DFT results

At the r2SCANh level, Cu8SiS6 in #31 shows a net spin moment of 0.0 Bohr magnetons per atom.
According to OFR2, HfV3Ru4 in P4/mmm has a net spin moment of 0.3 Bohr magnetons per atom.
According to r2SCAN+U, VTlCs2OF5 in #107 has a net spin moment of 0.1 Bohr magnetons per atom.
At the optB86b-vdW level, Sn2Se3 in #164 shows a net spin moment of 0.0 Bohr magnetons per atom.
At the r2SCAN+U level, NiTe2O5 in #2 shows a net spin moment of 0.0 Bohr magnetons per atom.
According to DFT-r2SCAN, Hf3Si2 in #127 has a net spin moment of 0.0 Bohr magnetons per atom.
At the DFT-r2SCAN level, InZn2La2 in #65 shows a net spin moment of 0.1 Bohr magnetons per atom.
At the HSEsol level, In6Se7 in #11 shows a net spin moment of 0.0 Bohr magnetons per atom.